First-principles data

PBE run on MnOBr [R-3] finished: magnetic moment = 0.00 μB per formula unit
PBEsol run on hexagonal chromium gallium carbide (Cr2GaC) [P63/mmc] (remark: in its own antiferromagnetic order) finished: magnetic moment = 0.00 μB per formula unit
r2SCAN+rVV10 run on triclinic Ga2ZnTeSe3 [P1] finished: magnetic moment = 0.00 μB per formula unit
r2SCAN+rVV10 run on tetragonal GaGe2Bi [I-42d] finished: magnetic moment = 0.00 μB per formula unit
HSE06 run on triclinic V2TaO6 [P1] (remark: the magnetic order is undecided) finished: magnetic moment = 3.00 μB per formula unit
r2SCANh run on triclinic Ti15AuO32 [P-1] (remark: the magnetic order is undecided) finished: magnetic moment = 1.00 μB per formula unit
r2SCAN+rVV10 run on Y5Se5S2 [C2/m] finished: magnetic moment = 0.00 μB per formula unit
PW91 run on rhombohedral NiFe [R-3m] finished: magnetic moment = 3.14 μB per formula unit
PBE run on hexagonal CrZrN2 [P-6m2] (remark: not the ground state) finished: magnetic moment = 2.91 μB per formula unit
r2SCAN+rVV10 run on orthorhombic AgRbS [Pnma] finished: magnetic moment = 0.00 μB per formula unit
r2SCAN run on monoclinic lithium pyroarsenate (Li4As2O7) [C2] finished: magnetic moment = 0.00 μB per formula unit
r2SCAN run on tetragonal GaIn3S6 [I41/amd] finished: magnetic moment = 0.00 μB per formula unit
r2SCAN run on WCo3Cu2 [P4/mmm] (remark: doubtful: it relaxed to a cell whose proportions differ from the given one's by over 8%; another spin order may be lower) finished: magnetic moment = 5.31 μB per formula unit
r2SCAN run on Li3CrV2O6 [C2/m] finished: magnetic moment = 0.00 μB per formula unit
r2SCAN run on rhombohedral TeSe2 [R-3] finished: magnetic moment = 0.00 μB per formula unit
HSE06 run on trigonal AlGeO3 [P-31m] finished: magnetic moment = 0.00 μB per formula unit
r2SCAN run on orthorhombic Co3Si [Cmmm] finished: magnetic moment = 4.26 μB per formula unit
PBE run on α-Zn2BaAs2 finished: magnetic moment = 0.00 μB per formula unit
vdW-DF2 run on CrFeCl4 [Cm] (remark: another spin order may be lower) finished: magnetic moment = 7.94 μB per formula unit
r2SCAN run on Ta2O3F3 [Pm-3m] (remark: the magnetic order is undecided) finished: magnetic moment = 0.00 μB per formula unit
HSE06 run on La2O2Te [I4/mmm] finished: magnetic moment = 0.00 μB per formula unit
r2SCAN+rVV10 run on monoclinic InSbTe4 [C2/m] finished: magnetic moment = 0.00 μB per formula unit
r2SCANh run on triclinic Bi4Ge5RuO18 [P1] finished: magnetic moment = 0.00 μB per formula unit
r2SCAN run on Pa3C4 [I-43d] finished: magnetic moment = 0.00 μB per formula unit